DFT results

TiV2Ga2 (P4/mbm)
functional: r²SCAN
electronic DOS at the Fermi energy: 0.49 per eV per atom

Y2TiSnO7 (Imma)
functional: HSE06
calculated direct band gap: 4.84 eV

TlYSn2Br8 (P2/m)
functional: r2SCAN+rVV10
electric field gradient V_zz at Tl: -5.70 ×10²¹ V/m²
asymmetry parameter η of the Tl EFG tensor: 0.26
electric field gradient V_zz at Y: -1.13 ×10²¹ V/m²
asymmetry parameter η of the Y EFG tensor: 0.09
electric field gradient V_zz at Sn: -3.99 ×10²¹ V/m²
asymmetry parameter η of the Sn EFG tensor: 0.40

Pt4Cu3Al2 (P-3m1)
functional: r²SCAN
ρλ along the worst axis: 27.4 ×10⁻¹⁶ Ω m²

LuCuO3 (Pnma)
functional: r²SCAN
static dielectric constant ε_0: 17.7

NbAu4 (I4/m), -2.4% axial strain in the [001] direction
functional: PBEsol+DMFT
highest long-lived on-site d-electron moment in the paramagnetic (PM) phase: 0.554 μ_B
maximum instantaneous local moment of a d shell: 1.864 μ_B
mass enhancement m*/m: 1.289

Ba2Cu2Te2S (C2/m)
functional: r2SCAN+rVV10
formation energy relative to the convex hull: 31 meV/atom
atomization energy per atom: 4.28 eV/atom
density: 6.01 g/cc
formation energy per atom including spin-orbit coupling: -1.303 eV/atom

AlNb(PO4)2(SO4) (Cc)
functional: r²SCAN
average partial charge on aluminum by Bader partitioning: 2.64 e
average partial charge on niobium by Bader partitioning: 3.00 e
average partial charge on phosphorus by Bader partitioning: 3.92 e
average partial charge on sulfur by Bader partitioning: 4.18 e
average partial charge on oxygen by Bader partitioning: -1.47 e

TlBiTe2 (R-3m), neutral missing Tl atom (v_Tl), Tl-rich
functional: r2SCAN+rVV10
E_form: 1.03 eV

Sb2STe2 (R-3m), sheet, 1 layer
functional: HSE06+D3
energy of cleavage: 0.25 J/m2

Tl2(PF6)Cl (R-3m)
functional: r²SCAN
formation energy relative to the convex hull: 29 meV/atom
atomization energy per atom: 3.78 eV/atom
density: 5.24 g/cc
formation energy per atom including spin-orbit coupling: -2.333 eV/atom

GaNbS2 (P-6m2)
functional: r²SCAN
V/N: 18.5 A^3/atom